DFT results

Crystal  Space group  System  Method  Remark  Calculated electronic band gap [eV]  observed
RuBe₃  Pnma, #62  -  DFT (r2SCAN)  -  0.20  -
SrSnF6  R-3m  -  hybrid DFT (HSE06)  -  7.27  -
MgPb₃Sn₂S₆  P3m1, #156  -  hybrid DFT (HSE06)  -  0.32  -
BAlAs₂  Pmm2, #25  under biaxial strain of +3% in the (001) plane  hybrid DFT (HSE06)  -  0.80  -
CaPdTeO₆  P3̄1c, #163  -  hybrid DFT (HSE06)  -  3.60  -
MgSe₂  Pnnm, #58  -  r2SCAN+rVV10  -  1.46  -
Ba3SeO6  C2/m  -  hybrid DFT (HSE06)  -  4.55  -
La₃YTe₆  Pnnm, #58  -  r2SCAN+rVV10  -  0.27  -
SrPbC₄N₄S₄  C2, #5  -  DD-r2SCANH  -  4.84  -
Na2SnBrI3  I4mm  at 3 GPa  r2SCANh  -  1.10  -
Cd₇S₆Cl₂  P4̄m2, #115  -  hybrid DFT (HSE06)  -  2.38  -
Rb2CdZn3F12  R-3m  -  DFT (r2SCAN)  -  0.00  -
In₄AlSb₃P₂  Cm, #8  under biaxial strain of +1% in the (001) plane  DFT (r2SCAN)  -  0.41  -
CaBe2Sb2  P-3m1  -  hybrid DFT (HSE06)  -  0.75  -
Ba2YZrO6  C2/m  -2.4% biaxial strain in the (001) plane  hybrid DFT (HSE06)  -  0.00  -
K₂O₂  Immm, #71  -  hybrid DFT (HSE06)  -  3.91  -
alpha-As₂Te₃  -  -  r2SCAN-L  -  0.51  band gap 1.0 eV (monoclinic, 0 K)
LiBaHgGaPo4  I-4  -  HSE06+D3  without spin-orbit coupling  0.16  -
Fe6NiP4  P-6m2  -  hybrid DFT (HSE06)  -  0.00  -
C₂₄H₃₂N₈O₆S₂  P1̄, #2  -  hybrid DFT (HSE06)  -  4.42  -
Pb₄P₆N₁₂S  I4̄3m, #217  -  hybrid DFT (HSE06)  -  3.12  -
C₂H₇N₃O₂  P1̄, #2  -  mBJ  -  4.79  -
ZnGeC  P3̄, #147  -  DFT (r2SCAN)  -  0.00  -
AlN  R3m  -0.8% uniaxial strain along [0001]  DSH  -  6.18  unstrained AlN (wurtzite, P63mc): band gap 6.3 eV (298 K)